When Am2AtBr3 in P63mc is calculated with r²SCAN+rVV10 shifted to the HSE06 gap, the theoretical absorption edge offset above E<sub>g</sub> is 0.09 eV, the direct-transition absorption onset at α = 10 × 10⁴ cm⁻¹ is 2.19 eV, the α<sub>direct</sub> at λ = 589 nm is 7.4 per μm and the ideal solar cell efficiency for a 0.5 μm thick absorber with direct absorption only is 22.7 %.